formula; space group; functional; result
Rb2Ti6O13; C2/m; r2SCAN shifted to the HSE06 gap; "refractive index nearly perpendicular to (100) at a wavelength of 589 nm 2.14; index of refraction along b at a wavelength of 589 nm 2.14; principal index of refraction at λ = 589 nm with vibration direction 5° from c 2.25"
MnTaNbO6; P42nm; r2SCAN+U shifted to the HSE06 gap; "ordinary-ray index of refraction at a wavelength of 589 nm 2.44; refractive index for 589 nm light polarised parallel to the c-axis 2.42"